First-principles data

Task: estimate the r2SCAN result for NbPdP2 (Pnma).
Answer: E_form -0.8 eV atom⁻¹